First-principles data

| Formula | Space group | Functional | Result |
|---|---|---|---|
| rubidium vanadium chloride RbV3Cl12 | P-3, #147 | r2SCAN+U+rVV10 | Fermi-level DOS projected onto V 3d orbitals (per eV per V atom) 2.36; Fermi-level DOS projected onto Cl 3p orbitals (per eV per Cl atom) 0.30 |
| Ta14Ni | P42/mnm | r2SCAN | Fermi-level DOS projected onto Ta 5d orbitals (per eV per Ta atom) 0.74; Fermi-level DOS projected onto Ni 3d orbitals (per eV per Ni atom) 0.60 |
| tantalum niobium carbide TaNbC2 | R3m, #160 | r2SCAN | Fermi-level DOS projected onto Ta 5d orbitals (per eV per Ta atom) 0.095; Fermi-level DOS projected onto Nb 4d orbitals (per eV per Nb atom) 0.12; Fermi-level DOS projected onto C 2p orbitals (per eV per C atom) 0.021 |
| lanthanum nickel platinum boride LaNi2PtB | Imma, #74 | r2SCAN | Fermi-level DOS projected onto La 5d orbitals (per eV per La atom) 0.52; Fermi-level DOS projected onto La 4f orbitals (per eV per La atom) 0.058; Fermi-level DOS projected onto Ni 3d orbitals (per eV per Ni atom) 0.42; Fermi-level DOS projected onto Pt 5d orbitals (per eV per Pt atom) 0.33; Fermi-level DOS projected onto B 2p orbitals (per eV per B atom) 0.43 |
| NiBaSbH2 | P63/mmc, #194 | r2SCAN | Fermi-level DOS projected onto Ba 5d orbitals (per eV per Ba atom) 0.22; Fermi-level DOS projected onto Ni 3d orbitals (per eV per Ni atom) 0.48; Fermi-level DOS projected onto Sb 5s orbitals (per eV per Sb atom) 0.016; Fermi-level DOS projected onto Sb 5p orbitals (per eV per Sb atom) 0.73; Fermi-level DOS projected onto H 1s orbitals (per eV per H atom) 0.044 |
| intermetallic Sr2Ca2Zn3 | R-3m, #166 | r2SCAN | Fermi-level DOS projected onto Sr 4d orbitals (per eV per Sr atom) 0.75; Fermi-level DOS projected onto Ca 3d orbitals (per eV per Ca atom) 0.48; Fermi-level DOS projected onto Zn 3d orbitals (per eV per Zn atom) 0.004 |
| yttrium indium silicide Y5In2Si2 | Cmce, #64 | r2SCAN | Fermi-level DOS projected onto Y 4d orbitals (per eV per Y atom) 1.00; Fermi-level DOS projected onto In 5s orbitals (per eV per In atom) 0.044; Fermi-level DOS projected onto In 5p orbitals (per eV per In atom) 0.74; Fermi-level DOS projected onto Si 3p orbitals (per eV per Si atom) 0.18 |
| intermetallic MgAg5In2 | I4/mmm, #139 | r2SCAN | Fermi-level DOS projected onto Ag 4d orbitals (per eV per Ag atom) 0.042; Fermi-level DOS projected onto In 5s orbitals (per eV per In atom) 0.11; Fermi-level DOS projected onto In 5p orbitals (per eV per In atom) 0.46 |
| Eu2PBr | R-3m, #166 | r2SCAN+rVV10 | Fermi-level DOS projected onto Eu 5d orbitals (per eV per Eu atom) 0.058; Fermi-level DOS projected onto Eu 4f orbitals (per eV per Eu atom) 0.70; Fermi-level DOS projected onto P 3p orbitals (per eV per P atom) 0.051; Fermi-level DOS projected onto Br 4p orbitals (per eV per Br atom) 0.015 |
| Bi2Ag3GeTe6 | C2/m, #12 | r2SCAN+rVV10 | Fermi-level DOS projected onto Ag 4d orbitals (per eV per Ag atom) 0.090; Fermi-level DOS projected onto Bi 6s orbitals (per eV per Bi atom) 0.063; Fermi-level DOS projected onto Bi 6p orbitals (per eV per Bi atom) 0.060; Fermi-level DOS projected onto Ge 4s orbitals (per eV per Ge atom) 0.22; Fermi-level DOS projected onto Ge 4p orbitals (per eV per Ge atom) 0.053; Fermi-level DOS projected onto Te 5s orbitals (per eV per Te atom) 0.007 |
| SrRhAl4 | Pmma | r2SCAN | Fermi-level DOS projected onto Sr 4d orbitals (per eV per Sr atom) 0.27; Fermi-level DOS projected onto Rh 4d orbitals (per eV per Rh atom) 0.22; Fermi-level DOS projected onto Al 3p orbitals (per eV per Al atom) 0.25 |
| Li5ScSn6 | P2/m | r2SCAN | Fermi-level DOS projected onto Sc 3d orbitals (per eV per Sc atom) 0.63; Fermi-level DOS projected onto Sn 5s orbitals (per eV per Sn atom) 0.072; Fermi-level DOS projected onto Sn 5p orbitals (per eV per Sn atom) 0.34 |
| intermetallic La15In4Al | P4/mmm, #123 | r2SCAN | Fermi-level DOS projected onto La 5d orbitals (per eV per La atom) 1.24; Fermi-level DOS projected onto La 4f orbitals (per eV per La atom) 0.13; Fermi-level DOS projected onto In 5s orbitals (per eV per In atom) 0.008; Fermi-level DOS projected onto In 5p orbitals (per eV per In atom) 0.64; Fermi-level DOS projected onto Al 3p orbitals (per eV per Al atom) 0.67 |
| intermetallic La8Co3Pt2 | C2/m, #12 | r2SCAN | Fermi-level DOS projected onto La 5d orbitals (per eV per La atom) 0.75; Fermi-level DOS projected onto La 4f orbitals (per eV per La atom) 0.064; Fermi-level DOS projected onto Co 3d orbitals (per eV per Co atom) 0.25; Fermi-level DOS projected onto Pt 5d orbitals (per eV per Pt atom) 0.088 |
| cesium zinc rhodium fluoride Cs2Zn3RhF12 | R-3m, #166 | r2SCAN | Fermi-level DOS projected onto Zn 3d orbitals (per eV per Zn atom) 0.17; Fermi-level DOS projected onto Rh 4d orbitals (per eV per Rh atom) 2.51; Fermi-level DOS projected onto F 2p orbitals (per eV per F atom) 0.15 |
| intermetallic LuTl3 | Pm-3m, #221 | r2SCAN | Fermi-level DOS projected onto Lu 5d orbitals (per eV per Lu atom) 0.72; Fermi-level DOS projected onto Lu 4f orbitals (per eV per Lu atom) 0.001; Fermi-level DOS projected onto Tl 6s orbitals (per eV per Tl atom) 0.074; Fermi-level DOS projected onto Tl 6p orbitals (per eV per Tl atom) 0.30 |